| compound | symmetry | theory | remark | result |
|---|---|---|---|---|
| monoclinic ZrCl4 | P2/c | PET-MAD-S 1.6+D3(BJ) (machine-learned potential) | - | conventional cell volume 273.7 Å³; number of atoms in the cell 10 |
| monoclinic AlCoCu2O4 | P2/m | r²SCAN | - | conventional cell volume 78.56 Å³; number of atoms in the cell 8 |
| orthorhombic Al3InNb12 | Pmmm | GGA-PBEsol | - | conventional cell volume 276.4 Å³; number of atoms in the cell 16 |
| rhombohedral VAuS2 | R-3m | LDA | - | conventional cell volume (hexagonal axes) 189.7 Å³; number of formula units Z 3 |
| monoclinic Ir2As3N | P21 | SevenNet-l3i5 (machine-learned potential) | doubtful: it relaxed to a cell whose proportions differ from the given one's by over 8% | conventional cell volume (Z = 2) 201.2 Å³; volume per atom 16.77 Å³ |
| rhombohedral LaHF2 | R3m | PET-MAD-S 1.6+D3(BJ) (machine-learned potential) | doubtful: it relaxed to a cell whose proportions differ from the given one's by over 8% | conventional cell volume (hexagonal axes) 147.9 Å³; number of formula units Z 3; volume per atom 12.33 Å³ |
| AgGa2AsSe2 | I-4m2 | vdW-DF-C09 | - | conventional cell volume 295.0 Å³; number of formula units Z 2 |
| tetragonal Al3Cu2Ir2 | I4mm | PET-OMat-S (machine-learned potential) | - | conventional cell volume 188.3 Å³; number of atoms in the cell 14 |
| orthorhombic AlCu | Pnma | r²SCAN | - | conventional cell volume 106.4 Å³; number of formula units Z 4; volume per atom 13.30 Å³ |
| monoclinic C3H3BrN2 | P21/c | r2SCAN+rVV10 | - | conventional cell volume 439.2 Å³; number of formula units Z 4 |
| tetragonal AlV | P4/mmm | PET-MAD-S 1.6 (machine-learned potential) | - | conventional cell volume (Z = 1) 28.22 Å³; volume per atom 14.11 Å³ |
| monoclinic SrB2O3F2 | P21/c | r²SCAN | - | conventional cell volume (Z = 4) 316.5 Å³ |
| orthorhombic Zn2SSe | Pmn21 | vdW-DF-cx | - | conventional cell volume (8 atoms) 173.2 Å³; volume per atom 21.65 Å³ |
| Zn6S5Te | Cm | GGA-PBEsol | - | conventional cell volume (Z = 2) 493.1 Å³; volume per atom 20.54 Å³ |
| orthorhombic GaCu2TbSr2O7 | Ima2 | r2SCAN+U | - | conventional cell volume (Z = 4) 675.5 Å³ |
| monoclinic ThKSb2Se6 | P21/c | r2SCAN+rVV10 | - | conventional cell volume 1098 Å³; number of atoms in the cell 40; volume per atom 27.46 Å³ |
| Cs3As | P63cm | SCAN | - | conventional cell volume 1138 Å³; number of formula units Z 6; volume per atom 47.42 Å³ |
| Ge4S2SeTe | I-4m2 | GGA-PBE | - | conventional cell volume 362.5 Å³; number of atoms in the cell 16 |
| monoclinic ZnCoCa | Cm | r²SCAN | - | conventional cell volume (Z = 4) 225.6 Å³; volume per atom 18.80 Å³ |
| face-centered cubic Ti | - | MACE-MPA-0 (machine-learned potential) | - | conventional cell volume (4 atoms) 69.56 Å³; volume per atom 17.39 Å³ |
| bcc Mo | - | GGA-PBE | - | conventional cell volume 31.59 Å³; number of atoms in the cell 2 |
| orthorhombic ErBaO2F | Pnma | r²SCAN | - | conventional cell volume 332.0 Å³; number of atoms in the cell 20; volume per atom 16.60 Å³ |
| cubic Al6CuRh | Fm-3m | PET-OMAD-S (machine-learned potential) | - | conventional cell volume 460.6 Å³; number of formula units Z 4 |
| monoclinic NbTaC2 | C2/m | GGA-PBEsol | - | conventional cell volume 175.5 Å³; number of formula units Z 4; volume per atom 10.97 Å³ |